First-principles data

DFT-PBEsol run on CaMgZn₂Bi₂N₆ (P1, #1) finished: unit cell volume = 177.8 Å³, number of atoms in the cell = 12
r2SCANh run on Zn₃ZrTi₂N₆ (Cmc2₁, #36) finished: unit cell volume (48 atoms) = 535.2 Å³
LAK run on Ru₂Ni₂GeSi (P4mm, #99) finished: unit cell volume = 79.53 Å³, number of formula units Z = 1
PET-OMAD-S (machine-learned potential) run on elemental bismuth-II (remark: doubtful: it relaxed to a cell whose proportions differ from the given one's by over 8%) finished: volume of the conventional unit cell (4 atoms) = 127.9 Å³
GFN1-xTB (tight binding) run on GaAs (gallium(III) arsenide) (Cmc2₁, #36) finished: unit-cell volume = 192.5 Å³, number of atoms in the cell = 8
DFT-r2SCAN run on LuInGa₂O₆ (P31m, #157) finished: unit cell volume (30 atoms) = 349.2 Å³
DFT-r2SCAN run on Ta4CoP (P4/mcc) finished: unit cell volume = 185.4 Å³, number of atoms in the cell = 12, volume per atom = 15.45 Å³
DFT-r2SCAN run on ammonium chloride phase III finished: cell volume V (Z = 1) = 56.28 Å³
PET-MAD-S 1.6 (machine-learned potential) run on MgGaAl (I4mm, #107) finished: unit cell volume = 107.8 Å³, number of formula units Z = 2, volume per atom = 17.97 Å³
PET-MAD-S 1.6 (machine-learned potential) run on LuInF₄ (C2/c, #15) finished: volume of the conventional unit cell = 429.9 Å³, number of formula units Z = 4
DFT-r2SCAN run on Li₂AgAsI₆ (R3̄, #148) finished: volume of the conventional unit cell (hexagonal axes) = 959.7 Å³, number of formula units Z = 3
DFT-r2SCAN run on AgRuF₇ (C2/c, #15) finished: conventional cell volume (Z = 4) = 586.4 Å³